Calculated properties

r²SCAN+rVV10 run on C6H9ClN4O5 in P-1 finished: mean Bader basin volume (C) = 9.8 Å³, mean Bader basin volume (H) = 3.6 Å³, mean Bader basin volume (O) = 17.1 Å³, mean Bader basin volume (N) = 12.9 Å³, mean Bader basin volume (Cl) = 5.4 Å³
DFT (r2SCAN) run on InZnAu2 in Pmmn finished: mean Bader basin volume (Au) = 23.2 Å³, mean Bader basin volume (Zn) = 13.7 Å³, mean Bader basin volume (In) = 19.3 Å³
r²SCAN+rVV10 run on BiY6As3P2 in C2/m finished: mean Bader basin volume (Y) = 15.7 Å³, mean Bader basin volume (Bi) = 39.1 Å³, mean Bader basin volume (As) = 33.8 Å³, mean Bader basin volume (P) = 32.5 Å³
DFT (r2SCAN) run on NiCeKS3 in Cmcm finished: mean Bader basin volume (K) = 21.4 Å³, mean Bader basin volume (Ce) = 18.5 Å³, mean Bader basin volume (Ni) = 13.3 Å³, mean Bader basin volume (S) = 30.6 Å³
DFT (r2SCAN) run on TiYN2 in R-3m finished: mean Bader basin volume (Y) = 12.3 Å³, mean Bader basin volume (Ti) = 8.3 Å³, mean Bader basin volume (N) = 13.2 Å³
DFT (r2SCAN) run on AlAu3 in Pmmn finished: mean Bader basin volume (Au) = 19.8 Å³, mean Bader basin volume (Al) = 7.6 Å³
r²SCAN+rVV10 run on orthorhombic antiperovskite Sr3SiO finished: mean Bader basin volume (Sr) = 20.1 Å³, mean Bader basin volume (Si) = 50.0 Å³, mean Bader basin volume (O) = 16.3 Å³
r²SCAN+U run on NaInNpBr6 in P-31c finished: mean Bader basin volume (Na) = 9.8 Å³, mean Bader basin volume (In) = 32.2 Å³, mean Bader basin volume (Np) = 19.7 Å³, mean Bader basin volume (Br) = 43.1 Å³
r²SCAN+rVV10 run on NpCrK2Te4 in P2/m finished: mean Bader basin volume (K) = 22.5 Å³, mean Bader basin volume (Cr) = 13.8 Å³, mean Bader basin volume (Np) = 23.3 Å³, mean Bader basin volume (Te) = 45.8 Å³
DFT (r2SCAN) run on Re2Y5O12 in C2/m finished: mean Bader basin volume (Y) = 12.5 Å³, mean Bader basin volume (Re) = 10.2 Å³, mean Bader basin volume (O) = 13.8 Å³
DFT (r2SCAN) run on Sn3WV12 in Pmmm finished: mean Bader basin volume (V) = 12.5 Å³, mean Bader basin volume (W) = 22.1 Å³, mean Bader basin volume (Sn) = 22.0 Å³
r²SCAN+U run on SrUCl6 in R-3 finished: mean Bader basin volume (Sr) = 19.4 Å³, mean Bader basin volume (U) = 19.1 Å³, mean Bader basin volume (Cl) = 35.3 Å³
DFT (r2SCAN) run on CoVY2Si2C in Cm finished: mean Bader basin volume (Y) = 14.8 Å³, mean Bader basin volume (V) = 11.3 Å³, mean Bader basin volume (Co) = 14.4 Å³, mean Bader basin volume (Si) = 21.4 Å³, mean Bader basin volume (C) = 14.3 Å³
DFT (r2SCAN) run on GeO2 in Ama2 finished: mean Bader basin volume (Ge) = 7.9 Å³, mean Bader basin volume (O) = 18.7 Å³
DFT (r2SCAN) run on AlGaCu2Se4 in I-42m finished: mean Bader basin volume (Cu) = 15.1 Å³, mean Bader basin volume (Ga) = 14.8 Å³, mean Bader basin volume (Al) = 6.6 Å³, mean Bader basin volume (Se) = 30.5 Å³
r²SCAN+U run on NpMnBr5 in C2/c finished: mean Bader basin volume (Mn) = 15.4 Å³, mean Bader basin volume (Np) = 22.4 Å³, mean Bader basin volume (Br) = 42.8 Å³
DFT (r2SCAN) run on Ga10PtSr2 in I4/mmm finished: mean Bader basin volume (Sr) = 19.1 Å³, mean Bader basin volume (Pt) = 23.8 Å³, mean Bader basin volume (Ga) = 19.8 Å³
r²SCAN+rVV10 run on K8CaTe6 in I-42m finished: mean Bader basin volume (K) = 22.6 Å³, mean Bader basin volume (Ca) = 17.8 Å³, mean Bader basin volume (Te) = 58.0 Å³
r²SCAN+rVV10 run on C10H6N4O5Zn in P-1 finished: mean Bader basin volume (Zn) = 11.2 Å³, mean Bader basin volume (C) = 7.7 Å³, mean Bader basin volume (O) = 15.9 Å³, mean Bader basin volume (N) = 13.2 Å³, mean Bader basin volume (H) = 3.0 Å³
DFT (r2SCAN) run on GaZn6Ag5 in Immm finished: mean Bader basin volume (Ag) = 17.7 Å³, mean Bader basin volume (Zn) = 13.6 Å³, mean Bader basin volume (Ga) = 16.4 Å³
DFT (r2SCAN) run on ZnRh2Sc in P4/mmm finished: mean Bader basin volume (Sc) = 9.4 Å³, mean Bader basin volume (Rh) = 18.7 Å³, mean Bader basin volume (Zn) = 12.0 Å³
DFT (r2SCAN) run on Sn2Ca3Sr in Pmc21 finished: mean Bader basin volume (Sr) = 23.3 Å³, mean Bader basin volume (Ca) = 17.3 Å³, mean Bader basin volume (Sn) = 63.0 Å³
r²SCAN+rVV10 run on InHg2NaS4 in I-42m finished: mean Bader basin volume (Na) = 9.8 Å³, mean Bader basin volume (Hg) = 26.0 Å³, mean Bader basin volume (In) = 19.0 Å³, mean Bader basin volume (S) = 31.5 Å³
DFT (r2SCAN) run on Ni16Ta6Si7 G phase finished: mean Bader basin volume (Ta) = 14.1 Å³, mean Bader basin volume (Ni) = 11.6 Å³, mean Bader basin volume (Si) = 10.8 Å³
r²SCAN+rVV10 run on Bi2AgS4 in Fd-3m finished: mean Bader basin volume (Ag) = 22.1 Å³, mean Bader basin volume (Bi) = 21.3 Å³, mean Bader basin volume (S) = 28.4 Å³
r²SCAN+rVV10 run on GaNiSrBa in R3m finished: mean Bader basin volume (Ba) = 41.5 Å³, mean Bader basin volume (Sr) = 40.3 Å³, mean Bader basin volume (Ni) = 24.9 Å³, mean Bader basin volume (Ga) = 27.0 Å³
DFT (r2SCAN) run on Zn6Cu6Zr in Immm finished: mean Bader basin volume (Zr) = 15.1 Å³, mean Bader basin volume (Cu) = 12.8 Å³, mean Bader basin volume (Zn) = 13.7 Å³
DFT (r2SCAN) run on AuRhNbTa in P4mm finished: mean Bader basin volume (Ta) = 15.0 Å³, mean Bader basin volume (Nb) = 15.3 Å³, mean Bader basin volume (Rh) = 17.3 Å³, mean Bader basin volume (Au) = 19.8 Å³
r²SCAN+rVV10 run on AlInSe3 in Cmc21 finished: mean Bader basin volume (In) = 16.7 Å³, mean Bader basin volume (Al) = 6.5 Å³, mean Bader basin volume (Se) = 35.1 Å³
r²SCAN+rVV10 run on C10H13ClN4O3 in P-1 finished: mean Bader basin volume (C) = 7.1 Å³, mean Bader basin volume (H) = 5.3 Å³, mean Bader basin volume (O) = 16.4 Å³, mean Bader basin volume (N) = 11.9 Å³, mean Bader basin volume (Cl) = 32.1 Å³
r²SCAN+rVV10 run on MnC6N2H4Br2 in P21 finished: mean Bader basin volume (Mn) = 11.3 Å³, mean Bader basin volume (C) = 10.6 Å³, mean Bader basin volume (N) = 17.2 Å³, mean Bader basin volume (H) = 5.9 Å³, mean Bader basin volume (Br) = 37.6 Å³
r²SCAN+rVV10 run on C11H10O3 in P21 finished: mean Bader basin volume (C) = 9.9 Å³, mean Bader basin volume (H) = 6.3 Å³, mean Bader basin volume (O) = 16.2 Å³